Computed values

* ZnSnAsP [I212121]: r²SCAN unit cell volume 382.2 Å³, number of atoms in the cell 16
* pentatungsten trisilicide [I4/mcm]: r²SCAN unit cell volume (Z = 4) 457.0 Å³, volume per atom 14.28 Å³